DFT results

compound, symmetry, method, ratio of POP to total scattering rate for holes in the pristine crystal at T = 600 K [%], "thermoelectric power factor (PF) anisotropy ratio, best/worst axis, with hole doping optimized for the best axis (AMSET, T = 600 K)", AMSET best-axis power factor S²σ at optimal hole doping at 600 K [μW/(cm K²)], "σ (p = 10¹⁹ cm⁻³, 600 K, AMSET) [S/cm]", hole drift mobility μ computed using AMSET at a carrier density of 10¹⁹ cm⁻³ and 600 K [cm2/V·s]
orthorhombic AuInTe4Zn2, "Pmn21, No. 31", "AMSET without the carriers' screening of phonons (r²SCAN's bands fitted to HSE06's, with spin-orbit coupling)", 95, 1.2, 14.7, 47, 29